crystal & symmetry & theory & result \\
\hline
Ca3BN3 & P4/mmm & PET-OMat-S (machine-learned potential) & unit cell volume 103.8 Å³; number of formula units Z 1 \\
Ba3 Cd1 N2 O1 & P4/mmm & DFT (PBEsol) & volume of the conventional unit cell (Z = 1) 156.9 Å³; volume per atom 22.41 Å³ \\
Ag2 Cu2 O6 Te1 & C2/m & DFT (r2SCAN) & unit cell volume (22 atoms) 301.8 Å³ \\
Ba2 Fe1 Mn1 O6 & P4/mmm & PET-OMat-S (machine-learned potential) & unit cell volume 130.3 Å³; number of atoms in the cell 10 \\
B1 yttrium arsenide & - & PET-OMAD-S (machine-learned potential) & cell volume (8 atoms) 190.0 Å³; volume per atom 23.76 Å³ \\
La1 Na3 Se6 Sm2 & C2/m & r2SCAN+rVV10 & volume of the conventional unit cell 642.2 Å³; number of atoms in the cell 24 \\
V5Tl & Cmmm & hybrid DFT (HSE06) & conventional cell volume (12 atoms) 173.4 Å³ \\
Ba1 Co3 H2 O10 V2 & R$\bar{3}$m & r2SCAN+U & unit cell volume (hexagonal axes, 54 atoms) 638.3 Å³ \\